At the r2SCAN+rVV10 and HSE06 level, MnC6N2H4Br2 (P21, no. 4) shows an elastic constant C44 of 17.0 GPa, an elastic constant C55 of 3.0 GPa, an elastic constant C66 of 3.8 GPa, an elastic constant C15 of 0.2 GPa, an elastic constant C25 of -0.4 GPa and an elastic constant C35 of -0.9 GPa. According to r2SCAN meta-GGA, the (11-20) Hf3C2 surface (R-3m, no. 166) (6.5 Å film) has an average nearest-neighbor distance of 2.150 Å, a slab thickness d between the centres of the outermost atoms of 4.753 Å and a min. internuclear distance of 2.099 Å. According to DFT (PBEsol), Hf2Ti2MoIr3 (I-4m2, no. 119) (+1% biaxial strain in the (001) plane, other dimensions held) (remark: doubtful: the average over energy may be far from the value at the Fermi level itself, and can even change the other way) has a mean density of states in a window of roughly ±0.2 eV centred on EF of 0.484 states/eV per atom. According to r2SCAN+U, a random alloy of Zn0.5Mn0.5V2O4 (I41/a) has an average magnitude of the local Mn spin moment (atomic spheres) of 4.02 μB and an average magnitude of the local V spin moment (atomic spheres) of 1.50 μB. According to r2SCAN+U, NaMg5Ni2O8 (C2/m) (remark: the magnetic order is undecided) has a magnetization M of 0.19 μ_B/atom. At the r2SCAN+rVV10 level, cubic NbN(100) on Au(100), coincidence cell 2 shows a work per unit area to separate the interface into two free surfaces of 2.02 J/m^2, a shortest distance across the interface of 2.67 Å and a contact potential difference of -2.25 eV. According to r2SCAN meta-GGA, SrGa2H2 (P-3m1, no. 164) has a K0 of 50 GPa. According to r2SCAN meta-GGA, Ca2Ag3Al (P63/mmc) has a K0 of 63 GPa. According to r2SCAN+SOC, Ni2Ga2Sn (P-3m1, no. 164) (-1.5% biaxial strain in the (0001) plane) has a mean density of states in a window of roughly ±0.2 eV centred on EF of 0.237 states/eV per atom and an average of the two in-plane principal stresses (tension taken as positive) of -3.420 GPa. At the r2SCAN meta-GGA level, Sc2Pt2In (Immm, no. 71) shows a Sc 3d PDOS at EF (states/eV/Sc atom) of 0.63, a Pt 5d PDOS at EF (states/eV/Pt atom) of 0.13, an In 5s PDOS at EF (states/eV/In atom) of 0.022 and an In 5p PDOS at EF (states/eV/In atom) of 0.42. According to r2SCAN+rVV10, Fe2VSe4 (C2/m, no. 12) has a percentage lattice strain Δa/a at 1% volume dilatation of 0.53, a percent change in lattice parameter b per 1% change in volume of 0.20 and a percent expansion of the c axis for 1% volume expansion of 0.43. At the r2SCAN+rVV10 with HSE06 band edges level, Cr on In's site in CdInPSe (R3m) (remark: further charges may be stable) shows a PL FWHM (300 K, electron capture, initial charge +1) of 0.28 eV.